crystal, measured, theory, remark, result
P63/mmc Ru(10-11) on Pcca BiGaO3(010), -, r2SCAN+rVV10 with HSE06 band edges, this method failed a lab check: a barrier's change between two metals on one substrate, n-type Schottky barrier 0.47 eV; p-type Schottky barrier 2.47 eV
Mg/ZnSe(110) metal-semiconductor junction, "Mg on ZnSe: Schottky barrier for electrons 0.49 eV (300 K, n-type; average where reported values spread)", r2SCAN with HSE06 band edges, this method failed a lab check: a barrier's change between two contacts on one III–V crystal; this method failed a lab check: a barrier's change between two nitrides or other such compounds on Si or Ge, n-type Schottky barrier 0.47 eV; p-type Schottky barrier 1.82 eV
Tl on AlN(0001), -, r2SCAN with HSE06 band edges, this method failed its lab check, n-type Schottky barrier 1.54 eV; p-type Schottky barrier 4.07 eV
PdSn/ZnO(000-1) metal-semiconductor junction, -, r2SCAN with HSE06 band edges, this method failed its lab check, n-type Schottky barrier 0.34 eV; p-type Schottky barrier 2.16 eV
Mg(0001) on YF3(010) (β-YF3 structure), -, r2SCAN+rVV10 with HSE06 band edges, -, n-type Schottky barrier 2.70 eV
WN(0001) [P-6m2] on a ScAlN₂(100) [Pmc2₁] [wurtzite (11-20)] substrate, -, r2SCAN+rVV10 with HSE06 band edges, this method failed a lab check: a barrier's change between two metals on one substrate, n-type Schottky barrier 1.89 eV; p-type Schottky barrier 2.32 eV
RuAl(111) [Pm-3m] on a ZnS(0001)A [P6₃mc] [4H polytype] substrate, -, r2SCAN+rVV10 with HSE06 band edges, this method failed a lab check: a barrier's change between two metals on one substrate, n-type Schottky barrier 1.60 eV; p-type Schottky barrier 1.84 eV
Fm-3m Co(100) on P42/nmc HfO2(001), -, r2SCAN+rVV10 with HSE06 band edges, this method failed a lab check: a barrier's change between two metals on one substrate, n-type Schottky barrier 1.83 eV; p-type Schottky barrier 4.47 eV
PdSb/InAs(001) metal-semiconductor junction, -, r2SCAN with HSE06 band edges, this method failed its lab check, n-type Schottky barrier -0.39 eV; p-type Schottky barrier 0.64 eV
Y₂C(0001) [R-3m] on a Se(10-10) [P3₁21] substrate, -, r2SCAN+rVV10 with HSE06 band edges, this method failed a lab check: a barrier's change between two metals on one substrate, n-type Schottky barrier 1.02 eV; p-type Schottky barrier 0.553 eV
Pd(001) on BN(0001) (layered boron nitride structure), -, r2SCAN+rVV10 with HSE06 band edges, -, n-type Schottky barrier 3.24 eV
Ir(100)/monolayer phosphorene junction, -, r2SCAN+rVV10 with HSE06 band edges, "the sheet didn't stay whole; this method failed a lab check: a barrier's change between two contacts, against spectra", n-type Schottky barrier 0.038 eV; p-type Schottky barrier 1.48 eV
NiSi/CdZnTe₂(001) metal-semiconductor junction, -, r2SCAN with HSE06 band edges, this method failed a lab check: a barrier's change between two contacts on one III–V crystal; this method failed a lab check: a barrier's change between two nitrides or other such compounds on Si or Ge, n-type Schottky barrier 0.890 eV; p-type Schottky barrier 0.587 eV
Co₂MnSi(110) [Fm-3m] on a Cu₂CdGeSe₄(001) [I-42m] substrate, -, r2SCAN+rVV10 with HSE06 band edges, this method failed a lab check: a barrier's change between two metals on one substrate, n-type Schottky barrier 0.25 eV; p-type Schottky barrier 0.58 eV
Immm Ti3B4(001) on P41212 SiO2(001), -, r2SCAN+rVV10 with HSE06 band edges, this method failed a lab check: a barrier's change between two metals on one substrate, n-type Schottky barrier 3.00 eV; p-type Schottky barrier 4.55 eV
I-4 Zr3Te(100) on Fm-3m LiF(100), -, r2SCAN+rVV10 with HSE06 band edges, this method failed a lab check: a barrier's change between two metals on one substrate, n-type Schottky barrier 4.02 eV; p-type Schottky barrier 7.83 eV